DFT results

Mg2ZnSeTe2 (space group I-4m2) | DFT (r2SCAN) | unit cell volume (12 atoms) 353.6 Å³
tetragonal LaVO4 (space group I41/amd) | PET-MAD-S 1.6+D3(BJ) (machine-learned potential) | conventional cell volume (24 atoms) 360.7 Å³ | volume per atom 15.03 Å³
Mn4Co8ZnIn3 (space group Pm-3m) | MACE-MPA-0 (machine-learned potential) | unit cell volume 211.4 Å³ | number of formula units Z 1 | volume per atom 13.21 Å³
BaSc2O (space group P-4m2) | DFT (r2SCAN) | unit cell volume 590.8 Å³ | number of formula units Z 5 | volume per atom 29.54 Å³
Sr2Fe2OSe2F2 (space group I4/mmm) | PET-OMat-S (machine-learned potential) | conventional cell volume 326.7 Å³ | number of formula units Z 2
YCuNi4 (space group Cmmm) | DFT-PBEsol | unit cell volume 158.9 Å³ | number of formula units Z 2 | volume per atom 13.24 Å³
Pb3SnTi2O9 (space group Cmmm) | PBEsol+U | cell volume V (30 atoms) 385.0 Å³
Co2PtNi2 (space group R-3m) | DFT-PBEsol | volume of the conventional unit cell (hexagonal axes, Z = 3) 174.8 Å³